Simulation summary

Hg2GeSe4 [I-4] by DFT (r2SCAN) -> powder d 106 pm/V, largest d with pump and harmonic polarised alike 145 pm/V, Miller ratio 0.178 pm/V
PbZrO3 [Amm2] by DFT (r2SCAN) -> powder d 3.77 pm/V, largest d with pump and harmonic polarised alike 6.28 pm/V, Miller ratio 0.042 pm/V
ZnTa2O6 (zinc tantalate) [P321] by DFT (r2SCAN) -> powder d 0.15 pm/V, largest d with pump and harmonic polarised alike 0.22 pm/V, Miller ratio 0.002 pm/V
SrGe4O9 [P321] by DFT (r2SCAN) -> powder d 0.10 pm/V, largest d with pump and harmonic polarised alike 0.15 pm/V, Miller ratio 0.010 pm/V